MgGa2GeN4 (I-4) was studied in DFT-LDA (remark: doubtful: it includes the strain energy of another functional's geometry), where its formation enthalpy equals -0.75 eV per atom.
Within r²SCAN, Sr<sub>2</sub>CoPN (P2<sub>1</sub>/m) (remark: without LO-TO splitting) is found to have a top zone-centre optical mode of 718 cm^-1.